DFT results

Crystal	Symmetry	Theory	Result
In$_3$GaN$_4$	Pm	DFT (PBE)	cell volume V 118.9 Å³; number of formula units Z 1; volume per atom 14.86 Å³
CaPd$_5$Si$_2$	Immm	r2SCAN meta-GGA	cell volume V (16 atoms) 265.6 Å³
CsSrAsS4	Pnma	r2SCAN+rVV10	cell volume V (Z = 4) 818.2 Å³
Si2B3O6N	R32	r2SCAN meta-GGA	cell volume V (hexagonal axes) 870.5 Å³; number of atoms in the cell 72
Sc$_2$Ti$_6$As$_3$P	Amm2	PET-OMAD-S (machine-learned potential)	cell volume V 385.8 Å³; number of formula units Z 2
α-P$_4$S$_3$	-	DFT (PBEsol)	cell volume V 1373 Å³; number of atoms in the cell 56
ordered In$_{0.5}$Al$_{0.5}$Se$_{0.5}$S$_{0.5}$	C2/c	r2SCAN meta-GGA	cell volume V (64 atoms) 1755 Å³
Al$_3$Sb$_2$As	I$\bar{4}$m2	PBEsol+D3(BJ)	cell volume V 314.1 Å³; number of atoms in the cell 12; volume per atom 26.17 Å³